DFT results

## potassium tetrafluorochlorate [#140], constrained to the KBrF4 lattice
PBEsol results
wavenumber of the lowest-lying optical phonon at the Brillouin zone centre (negative if imaginary): 57.24 cm⁻¹

## PtTa2W [#123]
EAM (force field) results
remark: doubtful: it relaxed to a cell whose proportions differ from the given one's by over 8%
wavenumber of the lowest-lying optical phonon at the Brillouin zone centre (negative if imaginary): 70.27 cm⁻¹

## BaHfCr2O7 [Imma]
PET-OMat-S (machine-learned potential) results
wavenumber of the lowest-lying optical phonon at the Brillouin zone centre (negative if imaginary): -518.0 cm⁻¹

## SnAg2Au [#187]
MACE-MPA-0 (machine-learned potential) results
wavenumber of the lowest-lying optical phonon at the Brillouin zone centre (negative if imaginary): 40.85 cm⁻¹

## ilmenite-type MgSnO3 [R-3]
PBEsol results
wavenumber of the lowest-lying optical phonon at the Brillouin zone centre (negative if imaginary): 153.8 cm⁻¹
direction-averaged lattice contribution to the thermal conductivity at 300 K: 12.94 W/(m·K)
κL perpendicular to c at 300 K: 13.08 W/(m·K)
lattice thermal conductivity in the c direction at 300 K: 12.66 W/(m·K)
direction-averaged lattice contribution to the thermal conductivity at 300 K with every element isotopically pure: 13.23 W/(m·K)
measured: MgSnO3 (phase not stated): thermal conductivity 0.0808 W/(cm K) (321.7 K, bulk density 5.18 g/cm3, water absorption 0.26%), thermal conductivity 0.0761 W/(cm K) (317.3 K, bulk density 5.18 g/cm3, water absorption 0.26%)

## IrCuAl [P3m1]
PBEsol results
wavenumber of the lowest-lying optical phonon at the Brillouin zone centre (negative if imaginary): 95.71 cm⁻¹
basal-plane ρe-ph at 300 K: 17.02 μΩ·cm
c-axis ρe-ph at 300 K: 19.07 μΩ·cm
electron-phonon coupling strength λ: 0.487
300 K electron mean free path: 6.459 nm

## L12 Pd3La [#221]
PET-OMAD-S (machine-learned potential) results
wavenumber of the lowest-lying optical phonon at the Brillouin zone centre (negative if imaginary): 99.83 cm⁻¹

## HfWN [P3m1]
MACE-MPA-0 (machine-learned potential) results
wavenumber of the lowest-lying optical phonon at the Brillouin zone centre (negative if imaginary): 77.95 cm⁻¹